DFT results

hexagonal CaZnSi (calcium zinc silicide) (P63/mmc) | r2SCAN+rVV10 | V/N 20.8 Å^3/atom
tetragonal Pd-Pt-Li-Zn compound PdPtLiZn (I4/mmm) | vdW-DF2 | V/N 15.2 Å^3/atom
Y2ScCu4Si4 (Immm) | DFT (r2SCAN) | V/N 16.2 Å^3/atom
GdHoCu2O2S2 (P4mm) | DFT (r2SCAN) | V/N 15.2 Å^3/atom
orthorhombic Zr-Ti-Cu-In compound Zr2TiCu2In3 (Amm2) | DFT (r2SCAN) | V/N 18.8 Å^3/atom
trigonal InGaHfCl6 (indium gallium hafnium chloride) (P312) | r2SCAN+rVV10 | V/N 30.5 Å^3/atom
monoclinic MgSiAs2 (magnesium silicon arsenide) (Cm) | DFT (r2SCAN) | V/N 23.5 Å^3/atom
BaAu3Si2 (Pnma) | DFT (r2SCAN) | V/N 22.3 Å^3/atom
Ag2Ga2GeO6 (C2/m), at 3 GPa | DFT (LDA) | V/N 12.1 Å^3/atom
triclinic CaFe4(PO4)4 (P-1) | r2SCAN+U | V/N 13.6 Å^3/atom
tetragonal Ba2SrSnO (barium strontium tin oxide) (P4/mmm) | LC-ωPBE | V/N 30.6 Å^3/atom
Cr3CN (Cmcm) | SevenNet-0 (machine-learned potential) | V/N 8.9 Å^3/atom